DFT results

With GGA-PBE, we obtain for Al₂SrTe₄ (space group I422, tetragonal) a magnetic moment of 0.00 μB per formula unit. With r2SCAN meta-GGA, we obtain for Ir₂USi₂ (space group I4/mmm, tetragonal) a magnetic moment of 0.00 μB per formula unit. Calculations on KBH₄ (space group P4₂/nmc, tetragonal) with r2SCAN meta-GGA yield a total spin moment per formula unit of 0.00 μB. Calculations on AgIn2Te3I (space group P1) with r2SCAN+rVV10 yield a net magnetic moment of 0.00 μB per formula unit. With WC, we obtain for Al₂PtTi (space group Fm3̄m, cubic) (remark: another spin order may be lower) a total spin moment of 2.10 μB per formula unit. Calculations on In₅YN₆ (space group P31m, trigonal) with r2SCAN meta-GGA yield a net moment of 0.00 μB/formula unit. With r2SCAN meta-GGA, we obtain for Hf6MnAl2 (space group P-62m) a magnetic moment of 0.00 μB per formula unit. With MS2, we obtain for Co₃Rh (space group P6̄m2, hexagonal) a magnetic moment of 5.68 μB/formula unit. Calculations on Al₂CuSi₂O₇F₂ (space group Pnma, orthorhombic) with r2SCAN+U yield a total magnetic moment per formula unit of 0.00 μB. With rev-vdW-DF2+SOC, we obtain for rock-salt NiO (remark: doubtful; other calculations of this phase find no net moment) a net magnetic moment of 1.48 μB per formula unit. Calculations on Sc₈CN₃ (space group R3̄m, rhombohedral) with r2SCAN meta-GGA yield a total spin moment per formula unit of 0.00 μB. Calculations on PdTlSe₂ (space group R3̄m, rhombohedral) with HSE06 hybrid DFT yield a magnetic moment of 0.00 μB per formula unit. Calculations on AuSrSi (space group I4̄m2, tetragonal) with r2SCAN meta-GGA yield a total spin moment per formula unit of 0.00 μB. Calculations on PtRh₂Nb₅ (space group Pmm2, orthorhombic) with GGA-PBE yield a magnetic moment of 0.00 μB per formula unit. Calculations on Cu₂Li₄Te₃ (space group P3̄m1, trigonal) with r2SCAN+D4 yield a magnetic moment of 0.00 μB/formula unit. Calculations on KTP-type KSnO₅As with r2SCAN meta-GGA yield a magnetic moment per formula unit of 0.00 μB. Calculations on FeSe (space group P63/mmc) with HSE12s (remark: not the ground state) yield a total magnetic moment per formula unit of 3.39 μB. With r2SCAN meta-GGA, we obtain for Sn₂Ni₄Lu (space group I4/mcm, tetragonal) a total spin moment of 0.00 μB/formula unit. Calculations on NiMn (space group P4/mmm, tetragonal) with r2SCAN+D3 yield a net magnetic moment of 4.79 μB/formula unit. Calculations on Os₂SrGe₂ (space group I4/mmm, tetragonal) with r2SCAN meta-GGA yield a magnetic moment of 0.00 μB/formula unit. Calculations on RhV (space group Pm3̄m, cubic) with AM05 yield a magnetic moment per formula unit of 1.57 μB. Calculations on Ni₅Pt₄FeMn₃ (space group Cm, monoclinic) with GGA-PBEsol (remark: not the ground state) yield a total spin moment per formula unit of 16.63 μB. With r2SCAN meta-GGA, we obtain for RhMgB (space group Fddd, orthorhombic) a net moment m per formula unit of 0.00 μ_B. With r2SCAN meta-GGA, we obtain for FeCo2Ga4 (space group I4/mmm) (remark: doubtful) a total magnetic moment of 0.19 μB/formula unit. Calculations on VZrGe (space group I4/mmm, tetragonal) with r2SCAN meta-GGA yield a total magnetic moment of 0.00 μB/formula unit. Calculations on In₂CoTe₄ (space group P3m1, trigonal) with r2SCAN+rVV10 (remark: the magnetic order is undecided) yield a total magnetic moment per formula unit of 0.00 μB. With r2SCANh, we obtain for GaZn₉Mg₂Se₁₂ (space group Pm, monoclinic) a magnetic moment per formula unit of 0.00 μB. With r2SCAN meta-GGA, we obtain for ZrSr₄Ge₃O₁₂ (space group Im3̄m, cubic) a net moment of 0.00 μB/formula unit. With r2SCAN meta-GGA, we obtain for SrB₂H₆ (space group R3̄, rhombohedral) a total spin moment per formula unit of 0.00 μB. With r2SCAN+U+rVV10, we obtain for post-perovskite Mn₂O₃ a net magnetic moment of 0.00 μB/formula unit. With r2SCAN meta-GGA, we obtain for Ti4NbC4 (space group C2/m) a total magnetic moment of 0.00 μB per formula unit. Calculations on Zr₃La₂Ge₄ (space group P2₁/c, monoclinic) with r2SCAN meta-GGA yield a magnetic moment of 0.94 μB/formula unit.